triclinic AlIrNbTe5 (space group P-1) / r2SCAN+rVV10 / density 7.29 g/cm³ / energy above competing phases 217 meV/atom / cohesive energy 4.12 eV/atom / states at Fermi level 0.23 per eV per atom
orthorhombic CsHgLiS2 (space group Cmme), temperature: 300 K / r2SCAN+rVV10 / median free path (heat carriers) 11 nm / median speed (heat carriers) 1.4 km/s / median lifetime (heat carriers) 9.0 ps